{"formula": "P42/mnm IrO2(110) on Fm-3m HfN(100)", "xc": "r2SCAN+rVV10", "work of separation [J/m²]": 4.53, "shortest distance across [Å]": 2.10, "contact potential [eV]": 3.90}
{"formula": "monoclinic V2CoS4", "sg": "C2/m", "xc": "HSE06", "hole mass in the heaviest direction [m_e]": 2.6, "hole density of states mass [m_e]": 1.2, "effective density of valence states at 300 K [per cm³]": 3.3e+19}
{"formula": "hexagonal cadmium selenide (CdSe)", "sg": "P63mc", "case": "Y at the Cd position, 2a site at (0, 0, 0)", "xc": "DD-RSH-CAM", "transition level above valence band (+1/0) [eV]": 2.04, "transition level below conduction band (+1/0) [eV]": 0.02}
{"formula": "BaZrF6", "sg": "Cmme", "case": "holes", "xc": "HSE06 with spin–orbit coupling", "Seebeck coefficient at 900 K (doping 1e+18 per cm³) [μV/K]": 848, "Seebeck coefficient at 900 K (doping 1e+19 per cm³) [μV/K]": 650, "Seebeck coefficient at 900 K (doping 1e+20 per cm³) [μV/K]": 452, "Seebeck coefficient at 900 K (doping 1e+21 per cm³) [μV/K]": 257}